* GaAl(BO3)2 (P2/c): r²SCAN unit cell volume (20 atoms) 174.6 Å³
* Ba₃Mg₃CdAu₄ (Cm, no. 8): DFT-LDA volume of the conventional unit cell (22 atoms) 550.7 Å³, volume per atom 25.03 Å³
* CaTiPt₂Ga (I-4m2, no. 119): HSE unit-cell volume 191.8 Å³, number of atoms in the cell 10
* Na2TaNbO6 (R3): MACE-MPA-0 (machine-learned potential) cell volume V (hexagonal axes) 403.1 Å³, number of formula units Z 3
* Lu2Pd2In (P4/mbm): GGA-PBEsol cell volume 203.3 Å³, number of formula units Z 2
* wurtsalt ZnZrN₂: PET-OMAD-S (machine-learned potential) unit cell volume (4 atoms) 48.18 Å³
* Zn2InSb2 (I4/mmm): r2SCAN+SOC unit cell volume 253.6 Å³, number of formula units Z 2
* NbNi2Mg (P4/mmm): r²SCAN cell volume V 59.61 Å³, number of formula units Z 1
* Ga4AlN5 (Cm): GFN1-xTB (tight binding) cell volume 255.8 Å³, number of formula units Z 2, volume per atom 12.79 Å³
* Pt₃B₂ (R-3c, no. 167): GGA-PBE conventional cell volume (hexagonal axes, 30 atoms) 374.7 Å³, volume per atom 12.49 Å³
* Cr₂B₃ (Cmcm, no. 63): r²SCAN unit-cell volume (20 atoms) 154.9 Å³
* MgCdPo₂ (R3m, no. 160): r2SCAN+rVV10 conventional cell volume (hexagonal axes, 12 atoms) 444.4 Å³
* EuPdCd (Pnma): r²SCAN unit cell volume (12 atoms) 280.0 Å³
* CoIrNi2Si4 (Pm): GFN1-xTB (tight binding) (remark: doubtful: it relaxed to a cell whose proportions differ from the given one's by over 8%) unit cell volume (Z = 1) 110.1 Å³
* Th₂SeS (R-3m, no. 166): r²SCAN volume of the unit cell (hexagonal axes) 298.1 Å³, number of formula units Z 3
* Cd4HgS3Se2 (Imm2): r²SCAN conventional cell volume 538.4 Å³, number of formula units Z 2, volume per atom 26.92 Å³